First-principles data

compound; space group; theory; result
Zr6MnSi2; P-62m; r2SCAN meta-GGA; bandwidth of spin-wave excitations 192 meV
Cu5S4; I-42m; r2SCAN meta-GGA; "smallest unscreened plasma frequency for any polarisation direction 3.79 eV; ω_p (maximum over directions) 4.03 eV; plasma frequency ω_p along a 4.03 eV; ω_p (E ∥ b) 4.03 eV; c-axis plasma frequency 3.79 eV; RMS Fermi velocity v_F,rms 3.90 10⁵ m/s"
BaGe2P2; P42mc; HSE06 + SOC; "intrinsic electrical conductivity in the a direction divided by the relaxation time at 600 K 2.7e-05 ×10¹⁸ per Ω m s; intrinsic electrical conductivity in the a direction divided by the relaxation time at 900 K 0.0030 ×10¹⁸ per Ω m s; intrinsic σ/τ along c at 600 K 2e-05 ×10¹⁸ per Ω m s; intrinsic σ/τ along c at 900 K 0.0019 ×10¹⁸ per Ω m s"
MnRhPdSn; I-4m2; r2SCAN meta-GGA; ρλ along the worst axis 36.0 ×10⁻¹⁶ Ω m²